Computed values

Crystal, Theory, Remark, Result
lithium sulfide (110)/AlInAs₂(112) [zincblende (110)] interface, r2SCAN+rVV10 with HSE06 band edges, -, valence band offset E_v(Li₂S) − E_v(AlInAs₂) -2.21 eV; conduction band offset E_c(Li₂S) − E_c(AlInAs₂) 0.71 eV
Amm2 La4O4Se3(010) on Pnnm In4Te3(010), r2SCAN+rVV10 with HSE06 band edges, -, valence band offset E_v(La₄O₄Se₃) − E_v(In₄Te₃) -1.34 eV; conduction band offset E_c(La₄O₄Se₃) − E_c(In₄Te₃) 0.42 eV
I4/mmm Ba2ZrS4(001) on P-43m Cu3TaSe4(100), r2SCAN+rVV10 with HSE06 band edges, -, valence band offset E_v(Ba₂ZrS₄) − E_v(Cu₃TaSe₄) -0.24 eV; conduction band offset E_c(Ba₂ZrS₄) − E_c(Cu₃TaSe₄) -1.27 eV
dysprosium oxide (110)/yttrium oxide (110) interface, r2SCAN+rVV10 with HSE06 band edges, 4f levels left out, valence band offset E_v(Dy₂O₃) − E_v(Y₂O₃) 0.13 eV; conduction band offset E_c(Dy₂O₃) − E_c(Y₂O₃) -0.06 eV
strontium metatantalate (001)/copper gallium diselenide (110) interface, r2SCAN+rVV10 with HSE06 band edges, -, valence band offset E_v(SrTa₂O₆) − E_v(CuGaSe₂) -2.84 eV; conduction band offset E_c(SrTa₂O₆) − E_c(CuGaSe₂) 0.598 eV
copper vanadium selenide (100)/NdSF(001) interface, r2SCAN+rVV10 with HSE06 band edges, 4f levels left out, valence band offset E_v(Cu₃VSe₄) − E_v(NdSF) 1.18 eV; conduction band offset E_c(Cu₃VSe₄) − E_c(NdSF) 0.82 eV
P42/mnm MgF2(100) on P4/nmm NdOBr(001), r2SCAN+rVV10 with HSE06 band edges, 4f levels left out, valence band offset E_v(MgF₂) − E_v(NdOBr) -3.93 eV; conduction band offset E_c(MgF₂) − E_c(NdOBr) 0.203 eV
barium tungstate (001)/lanthanum disilicate (001) interface, r2SCAN+rVV10 with HSE06 band edges, -, valence band offset E_v(BaWO₄) − E_v(La₂Si₂O₇) -0.0156 eV; conduction band offset E_c(BaWO₄) − E_c(La₂Si₂O₇) -0.748 eV
copper indium diselenide (110)/sodium sulfide (110) interface, r2SCAN+rVV10 with HSE06 band edges, -, valence band offset E_v(CuInSe₂) − E_v(Na₂S) 1.43 eV; conduction band offset E_c(CuInSe₂) − E_c(Na₂S) -1.42 eV
I-43m Li3NbO4(100) on I41/amd BaCu2O2(001), r2SCAN+rVV10 with HSE06 band edges, -, valence band offset E_v(Li₃NbO₄) − E_v(BaCu₂O₂) -2.15 eV; conduction band offset E_c(Li₃NbO₄) − E_c(BaCu₂O₂) 0.746 eV
rhombohedral molybdenum disulfide (0001)/lead telluride (100) interface, r2SCAN+rVV10 with HSE06 band edges, -, valence band offset E_v(MoS₂) − E_v(PbTe) -0.813 eV
"indium arsenide (110)/CdZnTe₂(100) [zincblende (110)] interface, fit 3", r2SCAN+rVV10, this method missed its lab check, valence band offset E_v(InAs) − E_v(CdZnTe₂) 0.05 eV; conduction band offset E_c(InAs) − E_c(CdZnTe₂) -1.04 eV
calcium telluride (100)/lithium peroxide (101̄2) interface, r2SCAN+rVV10 with HSE06 band edges, -, valence band offset E_v(CaTe) − E_v(LiO) 0.21 eV; conduction band offset E_c(CaTe) − E_c(LiO) -2.13 eV
Cs₂P₃(001)/Bi₂Se₃O₁₀(110) interface, r2SCAN+rVV10 with HSE06 band edges, -, valence band offset E_v(Cs₂P₃) − E_v(Bi₂Se₃O₁₀) 2.97 eV
zinc silicon arsenide (110)/magnesium silicon arsenide (110) interface, r2SCAN+rVV10, this method missed its lab check, valence band offset E_v(ZnSiAs₂) − E_v(MgSiAs₂) 0.41 eV; conduction band offset E_c(ZnSiAs₂) − E_c(MgSiAs₂) 0.29 eV
hexagonal silicon nitride (101̄0)/SnSb₂Te₄(0001) interface, r2SCAN+rVV10 with HSE06 band edges, -, valence band offset E_v(Si₃N₄) − E_v(SnSb₂Te₄) -1.88 eV; conduction band offset E_c(Si₃N₄) − E_c(SnSb₂Te₄) 3.70 eV